Computed values

r²SCAN gives the barium palladium phosphide BaPd₂P₂ [P4/mmm] (at the lattice parameters of CaPd₂P₂) a mean distance to the closest neighbouring atom of 2.532 angstrom and a ⟨d_NN⟩ (Ba site, 16-fold coordination) of 3.181 angstrom. PBEsol predicts that cadmium metatantalate (CdTa₂O₆) [P4₂/mnm] (at the lattice parameters of ZnTa₂O₆) has a mean distance to the closest neighbouring atom of 1.965 angstrom and a ⟨d_NN⟩ (Cd site, 6-fold coordination) of 2.195 angstrom. r²SCAN gives a (100) slab of Nb₅Bi intermetallic [Cmmm] (4.6 Å thick film) a mean distance to the closest neighbouring atom of 2.745 angstrom, a vertical distance between the film's topmost and bottommost nuclei of 3.292 angstrom and a minimum distance between any two atoms of 2.667 angstrom. PBEsol predicts that GePb₂Te₃ [C2/m] (at the lattice parameters of GeSn₂Te₃) has a mean distance to the closest neighbouring atom of 3.046 angstrom and a ⟨d_NN⟩ (Pb site, 6-fold coordination) of 3.152 angstrom. r²SCAN gives Ta₂AgPdAl₂ intermetallic [C2/m] (at the lattice parameters of Ta₂CuPdAl₂) a mean distance to the closest neighbouring atom of 2.628 angstrom and a ⟨d_NN⟩ (Ag site, 6-fold coordination) of 2.498 angstrom. PBEsol predicts that a (110) slab of potassium sodium antimonide KNa₂Sb [Fm3̄m] (13.6 Å thick film) has a mean distance to the closest neighbouring atom of 3.229 angstrom, a vertical distance between the film's topmost and bottommost nuclei of 11.12 angstrom and a minimum distance between any two atoms of 3.133 angstrom. r²SCAN predicts that CuGa₃Sb₂Te₂ [P4̄m2] (at the lattice parameters of CuGa₃As₂Te₂) has a mean distance to the closest neighbouring atom of 2.513 angstrom and a ⟨d_NN⟩ (Sb site, 4-fold coordination) of 2.543 angstrom. r²SCAN gives Mg₃Y₃RhCuZn [P6̄2c] (+3.38% shear deformation between [11̄00] and [112̄0]) a mean distance to the closest neighbouring atom of 2.815 angstrom, a minimum distance from Y to its nearest neighbors of 2.948 angstrom and a maximum distance from Y to its first-shell neighbors of 3.415 angstrom.